First-principles data

r2SCAN predicts that monoclinic Rh₂In₅ (space group No. 12) has a bandwidth of hyperbolic dispersion of 0.00 eV and an absorptive part ε2 of the interband dielectric function averaged from 800 to 2500 nm of 39.

r2SCAN gives cubic CaIr₃ (space group No. 221) a formation enthalpy of 0.04 eV/atom.

r2SCAN+rVV10 shifted to the HSE06 gap gives Ca6ZrSe8 (space group Fm-3m) an optical absorption coefficient for vertical transitions at a wavelength of 589 nm of 0.00 per μm and an ideal solar cell efficiency for a 0.5 μm thick absorber with direct absorption only of 10.6 %.

r2SCAN+U+rVV10 gives cubic Li₄MnBr₆F (space group No. 216) an asymmetry parameter η of the Br EFG tensor of 0.74, a Br quadrupolar coupling magnitude of 197 MHz, a highest Br NQR frequency of 107 MHz and a principal EFG component Vzz at the F site of 0.00 ×10²¹ V/m².